Computed values

Ta3TeI7 (space group P63mc), sheet, 2L by SevenNet-0+D3(BJ) (machine-learned potential) => cleavage energy 0.4 J m⁻²
Sn3ZnO4 (space group Amm2), sheet, 2L by rVV10 => cleavage energy 0.4 J m⁻²
UNI (space group P4/nmm), sheet, 2L by r2SCAN+D3(BJ) => cleavage energy 0.3 J m⁻²
ZrPt2Se5Te (space group Cm), sheet, 3 layers by HSE06+D3 => cleavage energy 0.3 J m⁻²